We ran r²SCAN+U on Ba2Gd2Cu2Ti2O11 in Pmc21 and found that its frequency of the lowest Γ-point optical mode is 56 cm^-1.